First-principles data

compound	space group	method	remark	result
LaScGe<sub>2</sub>O<sub>7</sub>	C2	r²SCAN	-	unit cell volume (Z = 2) 301.8 Å³; volume per atom 13.72 Å³
C<sub>2</sub>H<sub>8</sub>ClN	C2/m	rVV10	-	unit cell volume 439.7 Å³; number of formula units Z 4; volume per atom 9.161 Å³
CsCl-type iron monoaluminide	-	AM05	-	unit cell volume (2 atoms) 23.03 Å³
NaCaIrH<sub>6</sub>	F-43m	N12	-	unit cell volume 359.1 Å³; number of atoms in the cell 36; volume per atom 9.976 Å³
Ti<sub>2</sub>Ta<sub>2</sub>Re<sub>2</sub>AgIn	Pmma	r²SCAN	-	unit cell volume (16 atoms) 275.0 Å³
InGaTiO<sub>5</sub>	Pnma	r2SCAN+U	-	unit cell volume 350.7 Å³; number of atoms in the cell 32
Ag<sub>31</sub>Cu(SO<sub>4</sub>)<sub>8</sub>Te<sub>8</sub>	R3	r²SCAN	-	unit cell volume (hexagonal axes) 3974 Å³; number of formula units Z 3; volume per atom 16.56 Å³
LaCr<sub>2</sub>Si<sub>2</sub>C	P4/mmm	HSE	-	unit cell volume (6 atoms) 85.36 Å³
SnHfSSe<sub>3</sub>	P3m1	PET-OMat-S+D3(BJ) (machine-learned potential)	-	unit cell volume 145.0 Å³; number of formula units Z 1; volume per atom 24.17 Å³
CrS (chromium(II) sulfide)	P4<sub>2</sub>/mmc	r²SCAN	-	unit cell volume 80.68 Å³; number of formula units Z 2; volume per atom 20.17 Å³
Sn<sub>3</sub>Ge<sub>5</sub>	Pmm2	OFR2	-	unit cell volume 213.2 Å³; number of formula units Z 1
Al3VO6	R32	GGA-PBE	-	unit cell volume (hexagonal axes, Z = 6) 547.8 Å³
SrZnSb<sub>2</sub>	I4/mmm	r²SCAN	-	unit cell volume (16 atoms) 448.2 Å³
Ba<sub>3</sub>Pd<sub>7</sub>Ge<sub>4</sub>	C2/m	r²SCAN	-	unit cell volume 616.3 Å³; number of formula units Z 2
Zr<sub>3</sub>VIn<sub>2</sub>C<sub>2</sub>	P3m1	r²SCAN	-	unit cell volume 137.9 Å³; number of formula units Z 1
K<sub>3</sub>BAs<sub>2</sub>	R-3c	r2SCAN+rVV10	-	unit cell volume (hexagonal axes) 1163 Å³; number of atoms in the cell 36
ramsdellite-type titanium dioxide	-	r²SCAN	-	unit cell volume (Z = 4) 136.0 Å³
CuAl<sub>3</sub>	C2/m	r²SCAN	-	unit cell volume (Z = 2) 117.5 Å³
Ga<sub>3</sub>AlO<sub>3</sub>	P2<sub>1</sub>/c	r²SCAN	-	unit cell volume 757.7 Å³; number of atoms in the cell 56
HgMnO<sub>3</sub>	Pm-3m	SevenNet-0 (machine-learned potential)	-	unit cell volume (5 atoms) 56.69 Å³
NbWSi<sub>4</sub>	Amm2	vdW-DF-cx	-	unit cell volume 172.4 Å³; number of atoms in the cell 12
ZnSn	C2/m	GGA-PBEsol	-	unit cell volume 84.78 Å³; number of formula units Z 2; volume per atom 21.20 Å³
HfMo<sub>5</sub>N<sub>6</sub>	C2/m	PET-OMAD-S (machine-learned potential)	-	unit cell volume (24 atoms) 242.4 Å³
YLuZrP<sub>3</sub>	Cmcm	GGA-PBEsol	doubtful: it relaxed to a cell whose proportions differ from the given one's by over 8%	unit cell volume (Z = 4) 476.0 Å³